First-principles data

triclinic MgAs2F12 [P-1]
functional: r²SCAN+rVV10
m*_DOS,h: 23 m_e
300 K effective density of valence-band states NV: 2.8e+21 cm⁻³
energy separation between the two highest valence bands: 0.00 eV

CdZn5S5Se [P3m1]
functional: Stillinger-Weber (force field)
incompressibility: 81 GPa

hexagonal Ga2Ir [P-62m]
functional: HSE
density of electronic states g(E) within roughly 0.4 eV on either side of the Fermi level: 0.215 states/eV per atom

rhombohedral LaRbSe2 [R-3m]
functional: GGA-PBEsol
isotropic shear modulus μ (Hill approximation): 19.86 GPa
VRH-averaged elastic modulus E: 50.02 GPa
stiffness matrix element C11: 67.06 GPa
stiffness matrix element C12: 20.51 GPa
stiffness matrix element C13: 21.46 GPa